CaScCu2Si2 (space group P-3m1) by DFT-r2SCAN => B_0 84 GPa
Li2GaAlO4 (space group I-4) by MACE-MPA-0 (machine-learned potential) => Hill shear modulus 51.67 GPa, aggregate Young's modulus Y (VRH) 129.7 GPa, second-order elastic constant C11 122.7 GPa, second-order elastic constant C12 57.20 GPa, second-order elastic constant C13 77.46 GPa, second-order elastic constant C33 133.5 GPa
tetragonal Rh₃Al (space group #127) by DFT-r2SCAN => ab-plane electron-phonon resistivity at 300 K 19.57 uOhm cm, phonon contribution to the c-axis resistivity at 300 K 14.66 uOhm cm, λ 0.336, average distance an electron travels between collisions at 300 K 5.976 nm
P2₁/c TaON(100)/P3₂21 SiO₂(101̄0) by r2SCAN+rVV10 => shortest distance across the interface 1.64 Å
TiCu4ZnGa2 (space group P4/mmm) by DFT-r2SCAN => interband contribution to ε_2 at 0.5 eV 47, interband contribution to ε_2 at 0.75 eV 39, interband contribution to ε_2 at 1 eV 32, interband contribution to ε_2 at 1.25 eV 32, interband contribution to ε_2 at 1.5 eV 35, interband contribution to ε_2 at 2 eV 25
monoclinic Rb₂Pu₂ZrTe₆ (space group #12) by r2SCAN+rVV10 shifted to the HSE06 gap => refractive index (589 nm, nearly ⊥ ab plane) 2.59, index of refraction at 8° to the a-axis for a wavelength of 589 nm 3.61, refractive index at 589 nm nearly normal to the ac plane 3.74
trigonal LiSrVF₆ (space group #163) by DFT-r2SCAN (remark: the magnetic order is undecided) => largest atomic magnetic moment 1.53 μB, magnetisation μ_0M 0.19 T, magnetic energy difference ΔE = E_other − E_FM (lowest-energy other order) 0.0 meV per magnetic atom
tetragonal Hf₂Ir₂CoNiAl₂ (space group #115) by SevenNet-l3i5 (machine-learned potential) (remark: doubtful: it relaxed to a cell whose proportions differ from the given one's by over 8%; without LO-TO splitting) => highest Γ-point phonon frequency 261 1/cm